Simulation summary

ThSi2-type Si₂Y (space group I4₁/amd); N12; cell volume 213.5 Å³; number of atoms in the cell 12
Au₃KS₂ (space group P3̄m1); r2SCAN; cell volume 162.4 Å³; number of atoms in the cell 6; volume per atom 27.07 Å³
FeZn (space group Pm-3m); SevenNet-0 (machine-learned potential); cell volume 24.71 Å³; number of atoms in the cell 2; volume per atom 12.36 Å³
FeTi₂V (space group P4/mmm); r2SCAN; cell volume 55.63 Å³; number of atoms in the cell 4
Nb3SeO8 (space group C2/m); HSE06+D3(BJ); cell volume (24 atoms) 302.1 Å³; volume per atom 12.59 Å³
Ga₂N₃Y (space group P3m1); PBE; cell volume 83.37 Å³; number of formula units Z 1; volume per atom 13.89 Å³
Co₆PdPt₅ (space group Immm); r2SCAN (remark: doubtful: the cells may be in different spin or electronic states, so their differences needn't come from the stated change); cell volume 319.6 Å³; number of formula units Z 2
Ag₃PS₄ (space group Pmn2₁); HSE06; cell volume 351.8 Å³; number of formula units Z 2